- ordered Ta0.25Nb0.75S2 [Imm2], pressure: 3 GPa: r²SCAN+D3(BJ) cell volume per atom 18 Å3/atom
- Sr2In5Sn4 [C2/m]: DFT-r2SCAN cell volume per atom 29 Å3/atom